Cu2Sb-type MnAlGe (P4/nmm) by DFT-LDA -> total magnetic moment 1.94 μB per formula unit
AgCdInS₃ (silver cadmium indium sulfide) (P2₁) by r²SCAN -> total magnetic moment 0.00 μB per formula unit
Cd2CoHgTe4 (Pmm2) by GGA-PBEsol (remark: doubtful: it relaxed to a cell whose proportions differ from the given one's by over 8%) -> total magnetic moment 0.00 μB per formula unit
SnNbS₂ (tin niobium sulfide) (P6₃/mmc) by r²SCAN -> total magnetic moment 0.00 μB per formula unit